tetragonal MgZrIrPt (I-4m2) by r2SCAN meta-GGA -> volume of the conventional unit cell 133.1 Å³, number of atoms in the cell 8
monoclinic Sr2YMnO5 (P21/m) by r2SCAN+U -> volume of the conventional unit cell 253.8 Å³, number of atoms in the cell 18, volume per atom 14.10 Å³
monoclinic BiSb3I2 (C2/m) by r2SCAN+rVV10 -> volume of the conventional unit cell 877.7 Å³, number of atoms in the cell 24
monoclinic KYSiSe2S2 (P21) by MACE-MPA-0 (machine-learned potential) -> volume of the conventional unit cell 384.2 Å³, number of atoms in the cell 14, volume per atom 27.44 Å³
α-Sn (Fd-3m) by LAK -> volume of the conventional unit cell 304.4 Å³, number of atoms in the cell 8
BaLu2O4 (Cmcm) by HSE06 hybrid DFT -> volume of the conventional unit cell 422.2 Å³, number of formula units Z 4, volume per atom 15.08 Å³
monoclinic GaAlSe3 (Cm) by MACE-MPA-0 (machine-learned potential) -> volume of the conventional unit cell 464.9 Å³, number of atoms in the cell 20
rhombohedral NaGaIn2F6 (R-3m) by DFT-LDA -> volume of the conventional unit cell (hexagonal axes, 30 atoms) 416.1 Å³, volume per atom 13.87 Å³
Zn3AsP (P21/m) by r2SCAN meta-GGA -> volume of the conventional unit cell (10 atoms) 193.6 Å³, volume per atom 19.36 Å³
rhombohedral KCd4P3 (R-3m) by r2SCAN meta-GGA -> volume of the conventional unit cell (hexagonal axes) 589.0 Å³, number of formula units Z 3
monoclinic RbCl2 (C2/m) by r2SCAN meta-GGA -> volume of the conventional unit cell 430.5 Å³, number of formula units Z 4
rhombohedral Y5P4Sb (R-3m) by DFT (PBEsol) -> volume of the conventional unit cell (hexagonal axes) 695.1 Å³, number of formula units Z 3
orthorhombic ScVO3 (Ibca) by HSE06 hybrid DFT -> volume of the conventional unit cell (Z = 16) 884.8 Å³
tetragonal Y2ScAlN4 (P4mm) by PET-OMAD-S (machine-learned potential) -> volume of the conventional unit cell (8 atoms) 98.80 Å³
monoclinic Rb8SeSTe2 (P2/m) by PET-OMat-S (machine-learned potential) -> volume of the conventional unit cell 570.7 Å³, number of formula units Z 1
cubic Zn6PdO8 (Fm-3m) by HSE06 hybrid DFT -> volume of the conventional unit cell 625.2 Å³, number of formula units Z 4
rhombohedral Cs3Sc2Cl9 (R3m) by r2SCAN+rVV10 -> volume of the conventional unit cell (hexagonal axes, 42 atoms) 1240 Å³, volume per atom 29.52 Å³
Ba5Al2Se8 (Cmce) by r2SCAN+rVV10 -> volume of the conventional unit cell 3583 Å³, number of atoms in the cell 120
orthorhombic Ca2Sc2O5 (Cmcm) by r2SCAN+rVV10 -> volume of the conventional unit cell (36 atoms) 441.7 Å³
trigonal HfNbN2 (P-3m1) by DFT (PBEsol) -> volume of the conventional unit cell (Z = 2) 89.20 Å³, volume per atom 11.15 Å³
rhombohedral La2Cu2Zn15 (R-3m) by r2SCAN meta-GGA -> volume of the conventional unit cell (hexagonal axes, 57 atoms) 913.7 Å³
monoclinic AgZnBSe3 (Pc) by r2SCAN+rVV10 -> volume of the conventional unit cell 966.7 Å³, number of atoms in the cell 48
tetragonal LiLuO2 (I41/amd) by rev-vdW-DF2 -> volume of the conventional unit cell (16 atoms) 190.2 Å³
tetragonal CoTiTaO6 (P42nm) by r2SCAN+U -> volume of the conventional unit cell (Z = 2) 185.9 Å³